Simulation summary

| Compound | Symmetry | Case | Functional | Isochoric heat capacity at 298 K from r2SCAN harmonic lattice dynamics [J/(mol K)] |
|---|---|---|---|---|
| TiNa<sub>2</sub>TeO<sub>6</sub> | P2<sub>1</sub>/c | - | r2SCAN, harmonic, at constant volume | 192 |
| Al<sub>4</sub>Cu<sub>3</sub>YO<sub>12</sub> | Im-3 | - | r2SCAN, harmonic, at constant volume | 342 |
| TlLiO | P3m1 | - | r2SCAN+rVV10, harmonic, at constant volume | 65.1 |
| ZnSnF6 | R-3 | - | r2SCAN, harmonic, at constant volume | 167.2 |
| CuCsS | Cmcm | element: Cu | r2SCAN, harmonic, at constant volume | 70.5 |
| orthorhombic ZnGeN2 | Pna21 | element: Ge | r2SCAN+rVV10, harmonic, at constant volume | 70.0 |
| RhSc<sub>2</sub>Si<sub>2</sub> | P4/mbm | - | r2SCAN, harmonic, at constant volume | 110.0 |
| Ba<sub>2</sub>B<sub>6</sub>O<sub>11</sub> | Fdd2 | - | r2SCAN, harmonic, at constant volume | 258 |
| Rh<sub>2</sub>ScLu | Fm-3m | - | r2SCAN, harmonic, at constant volume | 95.2 |
| NiLaGe<sub>3</sub> | I4mm | - | r2SCAN, harmonic, at constant volume | 118.5 |
| KNbS2 | P63/mmc | - | r2SCAN, harmonic, at constant volume | 88.8 |
| Al(OH)F<sub>2</sub>·H<sub>2</sub>O | Cmc2<sub>1</sub> | - | r2SCAN+rVV10, harmonic, at constant volume | 101.6 |
| double perovskite YBa<sub>2</sub>SbO<sub>6</sub> | - | - | r2SCAN, harmonic, at constant volume | 204 |
| Cs2Sr2BiAs | P4mm | - | r2SCAN+rVV10, harmonic, at constant volume | 147.6 |
| SrCs<sub>2</sub>Br<sub>2</sub>Cl<sub>2</sub> | I4/mmm | - | r2SCAN+rVV10, harmonic, at constant volume | 170.8 |
| LiAlS<sub>2</sub> (lithium aluminum disulfide) | I-42d | - | r2SCAN, harmonic, at constant volume | 83.2 |
| NiPtInSb | P3m1 | - | r2SCAN, harmonic, at constant volume | 96.0 |
| ScAgS<sub>2</sub> | Fd-3m | - | r2SCAN, harmonic, at constant volume | 93.2 |
| PdRbCsP<sub>2</sub> | Cmcm | element: Rb | r2SCAN+rVV10, harmonic, at constant volume | 117.0 |
| TlBiTe<sub>2</sub> (thallium bismuth telluride) | R-3m | element: Tl | r2SCAN+rVV10, harmonic, at constant volume | 98.8 |
| Li3Pd2 | R-3m | - | r2SCAN, harmonic, at constant volume | 110.0 |
| MoNiB2 | Pnma | element: Ni | r2SCAN, harmonic, at constant volume | 72.0 |
| TiCu<sub>4</sub>Te<sub>4</sub> | P-43m | - | r2SCAN, harmonic, at constant volume | 215.1 |
| MoHg<sub>2</sub>Se<sub>2</sub> | R3m | - | r2SCAN+rVV10, harmonic, at constant volume | 118.0 |
| K<sub>2</sub>W<sub>3</sub>O<sub>12</sub>Te | P2<sub>1</sub>/c | - | r2SCAN, harmonic, at constant volume | 342 |
| HfSiTe (hafnium silicon telluride) | P4/nmm | - | r2SCAN+rVV10, harmonic, at constant volume | 69.3 |
| B2 PdLi | - | - | r2SCAN, harmonic, at constant volume | 43.2 |
| PbInBaH | P3m1 | element: Ba | r2SCAN, harmonic, at constant volume | 83.2 |
| Pb2Sm2O7 | Fd-3m | element: Sm | r2SCAN, harmonic, at constant volume | 226 |
| ZrAs<sub>2</sub> (zirconium diarsenide) | P4/nmm | - | r2SCAN, harmonic, at constant volume | 70.8 |
| Sn<sub>2</sub>CuIrHf<sub>2</sub> | I-42d | element: Sn | r2SCAN, harmonic, at constant volume | 143.4 |
| LaPt2Si2 | P4/nmm | - | r2SCAN, harmonic, at constant volume | 115.5 |